Simulation summary

According to r²SCAN+U, LiCoP3O9 [P212121] has a unit cell volume (56 atoms) of 617.7 Å³.

According to PBE, TbPdTl [P-62m] has a unit cell volume (9 atoms) of 204.9 Å³.